Computed values

At the r²SCAN level, orthorhombic ordered In0.5Ga0.5Sn2 [No. 71] shows a formation energy per atom of 0.17 eV atom⁻¹.
At the r²SCAN level, rhombohedral Pt2Ba3O9 [No. 167] (calculated at 600 K) shows a median free path of the heat carriers of 6.9 nm, a median v_g (heat carriers) of 2.0 km/s and a median heat-carrier lifetime of 3.5 ps.
At the r2SCAN+rVV10 level, orthorhombic Ba6AsS4 [No. 63] shows a logarithmic volume derivative of the magnetic moment of 0.89 and a bulk modulus under hydrostatic loading of 36.5 GPa.
At the mBJ level, Na on the Ag site (Na_Ag) in rhombohedral Ag2CaC2O6 [No. 148] (1 out of 8) shows a calculated largest E_g near the Fermi energy of 3.849 eV and a calculated gap between the highest occupied and lowest unoccupied levels of 3.849 eV.
According to r2SCAN+rVV10 with HSE06 band edges, a Te self-interstitial (Te_i) in monoclinic BiTeI [No. 11] (remark: further charges may be stable) has a zero-phonon transition energy for electron capture by the q = +1 defect of 1.08 eV, a relaxation energy for electron capture in charge state +1 of 0.24 eV, a luminescence peak if a centre of charge +1 captures an electron radiatively of 0.83 eV and a FWHM at 300 K of the luminescence from electron capture by a centre of charge +1 of 0.27 eV.
According to r2SCAN+U shifted to the HSE06 gap, triclinic MnMgSiO5 [No. 2] has a refractive index extrapolated to infinite wavelength of 2.08, an electronic contribution to the dielectric constant of 4.31, a n at 589 nm of 2.17, a zero-frequency electronic birefringence Δn(0) of 0.142, a birefringence (λ = 589 nm) of 0.167 and a constringence of 15.
At the r²SCAN level, monoclinic KNaBa2B2O6 [No. 12] shows an energy above the convex hull of 0.0 meV atom⁻¹, a cohesive energy of the solid of 5.67 eV atom⁻¹ and a mass per unit volume of 4.33 g/cc.
At the r²SCAN level, monoclinic Pb2K5F13 [No. 12] shows an energy above the convex hull of 1 meV atom⁻¹, a cohesive energy of the solid of 3.73 eV atom⁻¹, a mass per unit volume of 4.07 g/cc and a DFT+SOC formation energy of -2.636 eV atom⁻¹.
According to r2SCAN+rVV10 with HSE06 band edges, Pm-3m MgPd(110) on Fd-3m Ge(110) (remark: this method failed a lab check: a barrier's change between two metals on one substrate) has an n-SBH of 0.644 eV and a p-SBH of 0.0270 eV.
At the r²SCAN level, Sb on the Hg site (Sb_Hg) in orthorhombic HgCd3S2Te2 [No. 38] (1 out of 4) shows a cell parameter a of 4.408 Å, a lattice parameter b of 9.069 Å, a c-axis lattice parameter of 12.19 Å, an average distance from the dopant site to its 4 nearest neighbors of 2.836 Å and a per-atom volume change ΔV/V_0 of 0.942 %.
According to DFT-LDA, Cd on the Al site (Cd_Al) in orthorhombic AlCuSTe [No. 24] (1 out of 8) (remark: doubtful: it includes the strain energy of another functional's geometry) has a ΔE_sub of 1.12 eV.
According to r2SCAN+rVV10, amorphous Hf42La31Al15Zr12 oxide (remark: a learned potential made the glass) has an optical relative permittivity ε_opt of 4.13 and a static dielectric constant of 21.0.